Calculated properties

Task: estimate the DFT (LDA) result for TaNi<sub>6</sub>Cd [P4/mmm].
Answer: unit cell volume 94.19 Å³, number of atoms in the cell 8 and volume per atom 11.77 Å³